Calculated properties

formula	functional	remark	Schottky barrier height for electrons [eV]	Schottky barrier height for holes [eV]
ZnSe(100) with a TaSb₂(001) overlayer	r2SCAN+rVV10 with HSE06 band edges	this method failed a lab check: a barrier's change between two metals on one substrate	0.85	1.49